{"compound": "anti-B-sesquioxide-type Mg3N2", "method": "r2SCAN", "dE_g/dP [meV/GPa]": 50.6, "calculated band gap volume deformation potential [eV]": -6.10, "calculated hydrostatic deformation potential of the lowest direct gap (dE/d ln V) [eV]": -6.05, "bulk modulus −V(∂P/∂V) [GPa]": 121}
{"compound": "Ca2(SO4)(OH)2", "space_group": "C2/c", "method": "r2SCAN", "dE_g/dP [meV/GPa]": 63.7, "calculated band gap volume deformation potential [eV]": -3.80, "calculated hydrostatic deformation potential of the lowest direct gap (dE/d ln V) [eV]": -3.21, "bulk modulus −V(∂P/∂V) [GPa]": 59.6}
{"compound": "Ba4Si3Br2", "space_group": "P21/c", "method": "r2SCAN+rVV10", "dE_g/dP [meV/GPa]": -16.9, "calculated band gap volume deformation potential [eV]": 0.58, "calculated hydrostatic deformation potential of the lowest direct gap (dE/d ln V) [eV]": 0.63, "bulk modulus −V(∂P/∂V) [GPa]": 34.2}